DFT results

Q: What does PBEsol+SOC give for L12 Ir3Ti?
A: The resistivity rise at 300 K is 0.37 % per K, the resistivity at 77 K is 1.8 μΩ cm, the resistivity of 8nm wire along best of three axes at 300 K is 24 μΩ cm, the current weighted mean free path at 300 K is 7.5 nm, the Drude lifetime at 300 K is 12 fs and the electronic thermal conductivity by Wiedemann Franz at 300 K is 57 W/(m K).

Q: What does r2SCAN give for CsC8 in P6/mmm?
A: The resistivity rise at 300 K is 0.52 % per K, the resistivity at 77 K is 2.0 μΩ cm, the resistivity of 8nm wire along best of three axes at 300 K is 16 μΩ cm, the current weighted mean free path at 300 K is 19 nm, the Drude lifetime at 300 K is 26 fs and the electronic thermal conductivity by Wiedemann Franz at 300 K is 58 W/(m K).

Q: What does r2SCAN give for Pd2LaGe2 in I4/mmm?
A: The resistivity rise at 300 K is 0.34 % per K, the resistivity at 77 K is 6.0 μΩ cm, the resistivity of 8nm wire along best of three axes at 300 K is 25 μΩ cm, the current weighted mean free path at 300 K is 4.9 nm, the Drude lifetime at 300 K is 6.4 fs and the electronic thermal conductivity by Wiedemann Franz at 300 K is 26 W/(m K).

Q: What does PBEsol+SOC give for Sn4Ir4Sr3 in I-43m?
A: The resistivity rise at 300 K is 0.35 % per K, the resistivity at 77 K is 27 μΩ cm, the resistivity of 8nm wire along best of three axes at 300 K is 200 μΩ cm, the current weighted mean free path at 300 K is 3.8 nm, the Drude lifetime at 300 K is 9.0 fs and the electronic thermal conductivity by Wiedemann Franz at 300 K is 5.3 W/(m K).